## ordered In0.5Al0.5P in P-4m2, (100) slab, top layer AlP, then InP, from the bulk band edges
HSE results
surface electron affinity: 3.65 eV

## CaP4 in P21/c, (001) slab, top layer P, then P and P, from the bulk band edges
r²SCAN results
surface electron affinity: 4.63 eV

## Ca2ZrSi4O12 in P21/m, (001) surface, ending in 2 O over 2 Zr, from the bulk band edges
HSE results
surface electron affinity: 1.69 eV

## Ba4FeRuO8 in Cmmm, (010) surface, ending in Ba2O2 over FeRuO4, from the bulk band edges
HSE results
surface electron affinity: 1.57 eV

## ordered Ge0.6Si0.4 in I41/amd, (001) slab, 7.0 Å film, hydrogen-capped
HSE results
surface electron affinity: 2.90 eV

## TlYSeTe in P-6m2, (11-20) slab, 4.2 Å film
r²SCAN results
surface electron affinity: 3.08 eV

## Co5V4Sb5 in I-4, (110) slab, top layer half a layer of Sb, then Co, from the bulk band edges
r²SCAN results
surface electron affinity: 3.90 eV

## Zn2LaPN4 in I-42m, (100) slab, top layer 2 N, then LaZn2P, from the bulk band edges
r²SCAN results
surface electron affinity: 3.57 eV

## MnGeO4 in Cmmm, (010) slab, top layer O, then MnGeO2, from the bulk band edges
HSE results
surface electron affinity: 6.73 eV

## CdZn2S3 in Cc, (010) surface, 17.6 Å film
GGA-PBEsol results
surface electron affinity: 4.13 eV

## ScRbS2 in R-3m, (11-20) slab, 9.5 Å film
TASK results
surface electron affinity: 1.63 eV

## SnRa2 in Fm-3m, (111) slab, 9.8 Å film
r²SCAN+SOC results
surface electron affinity: 1.92 eV